titanium aluminide (110) (P4/mmm) on a lanthanum bromide (10$\bar{1}$1) (P6$_{3}$/m) substrate by r2SCAN+rVV10 with HSE06 band edges (remark: this method failed a lab check: a barrier's change between two metals on one substrate) => electron Schottky barrier 1.04 eV, hole Schottky barrier 3.36 eV
titanium monoxide (20$\bar{1}$) (C2/m) on a lanthanum oxychloride (001) (P4/nmm) substrate by r2SCAN+rVV10 with HSE06 band edges (remark: this method failed a lab check: a barrier's change between two metals on one substrate) => electron Schottky barrier 0.54 eV, hole Schottky barrier 5.06 eV
iridium(001) deposited on lanthanum aluminate (10$\bar{1}$0) by r2SCAN+rVV10 with HSE06 band edges => electron Schottky barrier 2.64 eV
trinickel phosphide (110) (I$\bar{4}$) on a lithium hydride (100) (Fm$\bar{3}$m) substrate by r2SCAN+rVV10 with HSE06 band edges (remark: this method failed a lab check: a barrier's change between two metals on one substrate) => electron Schottky barrier 1.35 eV, hole Schottky barrier 2.61 eV